[GGA-PBEsol] Ti10Mn8FeCo (I4/mmm): conventional cell volume = 505.5 Å³, number of formula units Z = 2